{"formula": "cubic Ge3 O12 Sr4 Zr1", "sg": "Im-3m, No. 229", "xc": "r2SCAN meta-GGA", "conventional cell volume (40 atoms) [Å³]": 470.0}
{"formula": "rhombohedral Co1 O5 Sr3", "sg": "R3m, No. 160", "xc": "r2SCAN+U", "conventional cell volume (hexagonal axes, Z = 3) [Å³]": 412.8}
{"formula": "rhombohedral Ca1 Mn4 O5", "sg": "R-3m, No. 166", "xc": "r2SCAN+U", "conventional cell volume (hexagonal axes, 30 atoms) [Å³]": 344.1, "volume per atom [Å³]": 11.47}
{"formula": "hexagonal zirconium orthosilicate (ZrSiO4)", "sg": "P63mc, No. 186", "xc": "rigid-ion Morse (force field)", "conventional cell volume [Å³]": 292.5, "number of atoms in the cell": 12}
{"formula": "trigonal Al2 As2 In1 Sb1", "sg": "P3m1, No. 156", "xc": "r2SCAN meta-GGA", "conventional cell volume [Å³]": 161.3, "number of formula units Z": 1}
{"formula": "trigonal Mo1 Sn6 Ti11", "sg": "P-31m, No. 162", "xc": "r2SCAN meta-GGA", "conventional cell volume (Z = 1) [Å³]": 326.0}
{"formula": "rhombohedral As1 Sb3 Sc4 Se8 Te4", "sg": "R3m, No. 160", "xc": "PBE+D3(BJ)", "conventional cell volume (hexagonal axes, Z = 3) [Å³]": 1543}
{"formula": "TiNi3", "sg": "P63/mmc", "xc": "MEAM (force field)", "conventional cell volume [Å³]": 96.56, "number of formula units Z": 2}